First-principles data

Task: estimate the r²SCAN result for NaCl-type SnSe.
Answer: cell volume 218.1 Å³ and number of formula units Z 4

Q: What does r²SCAN give for InGaP2 (space group P3m1)?
A: The unit cell volume is 275.3 Å³, the number of atoms in the cell is 12 and the volume per atom is 22.94 Å³.

Q: What does r²SCAN+rVV10 give for Ir4Ni2Pd3 (space group Immm)?
A: The unit cell volume (18 atoms) is 243.3 Å³ and the volume per atom is 13.52 Å³.

Q: What does r²SCAN give for ZrPtCuAl (space group F-43m)?
A: The cell volume (Z = 4) is 254.2 Å³.